Calculated properties

With r2SCAN, we obtain for Sr₂Ag₅Ga₃ (P4̄m2, no. 115) a CIELAB lightness L* of 86, an a* of -1, a color parameter b* of 3 and a chroma C* of 3.